Calculated properties

Q: What does r²SCAN+rVV10 give for ordered AlTeI₀.₅Br₀.₅ [Cm]?
A: The shortest Al–Br bond length is 2.27 angstrom, the shortest Al–I bond length is 2.49 angstrom and the shortest Al–Te bond length is 2.66 angstrom.

Task: estimate the r²SCAN result for YMgNi10 [Pmmm].
Answer: magnetisation μ0M 0.35 T and spin polarization of the density of states at the Fermi level -58 %

Q: What does r²SCAN+U give for ordered K₀.₂₅Li₀.₇₅NiF₃ [Im-3]?
A: The n-type DOS effective mass is 14 m0, the effective conduction band density of states (300 K) is 1.3e+21 cm^-3, the ΔE to next CB (same spin) is 0.00 eV, the mh is 6.4 m0, the hole DOS effective mass is 12 m0 and the effective density of states in the valence band at 300 K is 1e+21 cm^-3.

Q: What does r²SCAN give for AgMnOSe [P4/nmm]?
A: The principal component of the electric field gradient at the silver site is -1.74 ×10²¹ V/m², the EFG asymmetry parameter η at the Ag site is 0.00, the principal component of the electric field gradient at the manganese site is 2.38 ×10²¹ V/m², the EFG asymmetry parameter η at the Mn site is 0.00, the magnitude of CQ(Mn) is 19.0 MHz and the highest-frequency Mn NQR line is 5.70 MHz.

Task: estimate the r²SCAN+rVV10 result for non-crystalline 69TiO₂·14.9Nb₂O₅·16.1HfO₂ (remark: a learned potential made the glass).
Answer: harmonic heat capacity at 100 K 0.190 J/g·K, harmonic heat capacity at 150 K 0.302 J/g·K, harmonic heat capacity at 200 K 0.392 J/g·K, harmonic heat capacity at 250 K 0.459 J/g·K, harmonic heat capacity at 300 K 0.509 J/g·K and harmonic heat capacity at 400 K 0.574 J/g·K

Task: estimate the r²SCAN result for SrIn2Sn2 [P-3m1].
Answer: atomic volume 31.7 Å³/atom

Task: estimate the r²SCAN result for europium iron arsenide (EuFe₂As₂) [I4/mmm] (remark: metallic, and in good metals electrons carry most of the heat).
Answer: ratio of bulk to shear moduli (K/G) 1.83, longitudinal speed of sound 3.86 km/s, shear wave velocity 2.17 km/s, mean sound speed 2.41 km/s, Debye temp. 269 K and amorphous limit of the lattice thermal conductivity 0.64 W m⁻¹ K⁻¹

Q: What does r²SCAN+rVV10 give for C₁₀H₂₂O₄ [P2₁/c]?
A: The 44 component of the elastic stiffness tensor in Voigt notation is 11.8 GPa, the 55 component of the elastic stiffness tensor in Voigt notation is 9.8 GPa, the 66 component of the elastic stiffness tensor in Voigt notation is 3.6 GPa, the 15 component of the elastic stiffness tensor in Voigt notation is 3.4 GPa, the 25 component of the elastic stiffness tensor in Voigt notation is -2.6 GPa and the 35 component of the elastic stiffness tensor in Voigt notation is -2.2 GPa.

Task: estimate the r²SCAN result for titanium ruthenium silicide (TiRu₆Si₅) [Cmmm].
Answer: principal component of the electric field gradient at the titanium site -0.37 ×10²¹ V/m², EFG asymmetry parameter η at the Ti site 0.67, magnitude of CQ(Ti) 2.19 MHz and highest-frequency Ti NQR line 0.447 MHz

Task: estimate the HSE06 result for carbon substituting for oxygen in hexagonal La₂O₃ (remark: the host may rearrange around C_O(+4)).
Answer: total magnetic moment in charge state +4 0 Bohr magnetons

Task: estimate the PBEsol result for Hf₄C₂AsS [P-6m2] (+0.5% uniaxial strain along [0001]).
Answer: N(E) within ~0.2 eV of EF 0.324 states/eV per atom, total energy per atom referenced to zero strain 0.291 meV atom⁻¹ and uniaxial stress (+ tensile, − compressive) 1.192 GPa

Task: estimate the r²SCAN result for Co₄NiPtGa₆ intermetallic [I4/mmm].
Answer: atomic volume 12.2 Å³/atom

Task: estimate the r²SCAN result for ordered Ba₀.₂Sr₀.₈TiO₃ [P4/mmm].
Answer: atomic volume 12.1 Å³/atom

Q: What does r²SCAN and r²SCAN+rVV10 give for Ba4As2O [I4mm]?
A: The ordinary refractive index is 2.783 and the nc is 2.728.

Q: What does r²SCAN+rVV10 give for aluminum telluride (AlTe₂) [C2/m]?
A: The shortest Al–Te bond length is 2.65 angstrom.

Q: What does r²SCAN give for MgSr₄Si₂N₆ [Fddd] (at 600 K)?
A: The grain-interior phonon thermal conductivity parallel to a at 100 nm grain size is 3.4 W m⁻¹ K⁻¹, the intragranular κ_lat along the b axis (grain size 100 nm) is 1.4 W m⁻¹ K⁻¹ and the c-axis lattice thermal conductivity of a single 100 nm grain is 1.4 W m⁻¹ K⁻¹.

Task: estimate the HSE06 with spin–orbit coupling result for the Si₁₋ₓGeₓ (x = 0.75)/Si₁₋ₓGeₓ (x = 0.4375) heterojunction grown on Si₀.₇₅Ge₀.₂₅(001).
Answer: ΔEc (second layer relative to the first layer) -0.124 eV, ΔEv (first layer relative to the second layer) 0.332 eV, computed Eg(first layer) 0.728 eV and computed Eg(second layer) 0.936 eV

Task: estimate the r²SCAN+rVV10 result for C2H4N8O6 [P-1].
Answer: electron effective mass 20.00 m0

Task: estimate the r²SCAN result for CaNiGeSi2 [I4mm].
Answer: mean atoms-in-molecules (AIM) basin volume for Ca 12.9 Å³, mean atoms-in-molecules (AIM) basin volume for Ni 15.8 Å³, mean atoms-in-molecules (AIM) basin volume for Ge 20.7 Å³ and mean atoms-in-molecules (AIM) basin volume for Si 16.7 Å³

Q: What does r²SCAN+rVV10 give for Th₂Cu₂Sn intermetallic [Cmmm]?
A: The calculated density is 10.42 g cm⁻³, the ΔE vs. competing phases is 1 meV atom⁻¹, the atomisation energy per atom is 5.28 eV per atom and the density of states at the Fermi level is 0.77 per eV per atom.

Task: estimate the r²SCAN+rVV10 result for cesium yttrium selenide (CsYSe₂) [R-3m].
Answer: net magnetization 0.00 Bohr magnetons per atom

Task: estimate the r²SCAN result for BaNiAuSn₂ intermetallic [P4/nmm].
Answer: unscreened Drude plasma frequency ħω_p 4.72 eV, smallest principal value of unscreened ħω_p 4.30 eV, lowest plasmon energy ħω_pl 11.14 eV, plasmonic quality factor −ε1/ε2 at 633 nm 0.52, solar-weighted absorptance of an optically thick sample 40 % and visible transmittance T_vis at a film thickness of 10 nm 39 %

Task: estimate the r²SCAN result for Rh₃Pt₃Sn₂ intermetallic [Pmmm].
Answer: bulk modulus K 224 GPa

Task: estimate the r²SCAN result for europium ruthenium osmium phosphide (EuRuOsP₂) [I-4m2].
Answer: ε2^inter(3 eV) 14 and ε2^inter(5 eV) 8.0